First-principles data

According to r²SCAN, Ag<sub>2</sub>In<sub>3</sub>AsS<sub>4</sub> (Cmc2<sub>1</sub>, orthorhombic) has a unit cell volume of 1015 Å³ and a number of formula units Z of 4.
According to GGA-PBEsol, ordered InSb<sub>0.75</sub>P<sub>0.25</sub> (Cm, monoclinic) has a volume of the unit cell (16 atoms) of 514.2 Å³.
At the GGA-PBEsol level, InGaAlSb<sub>3</sub> (Cm, monoclinic) shows a volume of the unit cell (Z = 2) of 317.7 Å³.
According to r²SCAN, V5Si16 (C2) has a unit cell volume (42 atoms) of 610.7 Å³ and a volume per atom of 14.54 Å³.